Simulation summary

BaZnBe2(BO3)2F2 (P-3), at 300 K; r2SCAN; κL along a in a single 100 nm grain 4.7 W/m-K; grain-interior phonon thermal conductivity parallel to b at 100 nm grain size 4.7 W/m-K; c-axis lattice thermal conductivity of a single 100 nm grain 1.7 W/m-K
Tb3ONSe2 (C2/m); r2SCAN; n(Se 4p) per atom summed over filled states 4.7; DOS-weighted average of E − E_VBM over occupied Se 4p states -1.82 eV
cubic La12Co6Si (Im-3, No. 204); r2SCAN; ⟨q_Bader⟩(La) 0.87 e; ⟨q_Bader⟩(Co) -1.33 e; ⟨q_Bader⟩(Si) -1.95 e
tetragonal Ag2CdSiS4 (I-42m, No. 121); r2SCAN; Frohlich parameter (hole) 1.4; dimensionless Fröhlich coupling strength for conduction electrons 0.60
orthorhombic V3CrFe2 (Cmmm, No. 65); r²SCAN with spin–orbit coupling; MAE/V 0.039 MJ/m³; magnetocrystalline anisotropy energy 0.0031 meV per magnetic atom; magnetization due to electron spin 0.18 T
C8H16Br2CuN8O2 (P21/c); r²SCAN+rVV10; n(N 2p) per atom summed over filled states 2.8; DOS-weighted average of E − E_VBM over occupied N 2p states -5.10 eV; n(H 1s) per atom summed over filled states 0.7; DOS-weighted average of E − E_VBM over occupied H 1s states -5.75 eV; n(Br 4p) per atom summed over filled states 5.6; DOS-weighted average of E − E_VBM over occupied Br 4p states -1.10 eV
tetragonal ordered CdS0.25Se0.25Te0.5 (I-42m, No. 121); Stillinger-Weber (force field); compression modulus 48 GPa
β-Al0.5In0.25Ga1.25O3/β-AlGa0.75In0.25O3, (001) orientation, at the in-plane lattice constant of β-Ga2O3; a dielectric-dependent hybrid with spin–orbit coupling; ΔEc (second layer relative to the first layer) 0.348 eV; calculated bandgap of the first layer 5.159 eV; calculated bandgap of the second layer 5.706 eV
orthorhombic Cd2ZnS3 (Imm2, No. 44), substitutional N impurity at the S site, site 2b at 0 0.5 0.72, in the growth that favours it most; r²SCAN with HSE06 band edges; defect formation energy E^f for a mid-gap Fermi level 2.72 eV
monoclinic Mg2TaN3 (C2/c, No. 15); PBEsol; formation energy -1.22 eV atom⁻¹
orthorhombic La4As3F (Cmmm, No. 65); r²SCAN+rVV10; maximum ρλ over the transport axes 28.0 ×10⁻¹⁶ Ω m²
tetragonal Hf2Co (I4/mcm, No. 140); SevenNet-0 (machine-learned potential); formation energy -0.34 eV atom⁻¹